Calculated properties

* rhombohedral Zr2In2N (space group No. 166): r²SCAN unit cell volume (hexagonal axes, Z = 3) 289.7 Å³